Calculated properties

When TiTaGe2 (P4/mmm, tetragonal) is calculated with DFT-LDA (remark: doubtful), the Fermi-surface average of v_F is 4.190 10⁵ m/s.
When antifluorite Na2Se (Fm-3m, cubic) (+2% equibiaxial strain in (001)) is calculated with HSE06@PBE, the theoretical lowest direct band-gap energy E_dir is 2.806 eV.